Simulation summary

V2Ta2C3(31-1) slab (C2/m) by r2SCAN → work function 3.93 eV
B2 RhSc(100) slab (Pm-3m), top layer a half-occupied layer of Sc, then Rh by r2SCAN → work function 2.62 eV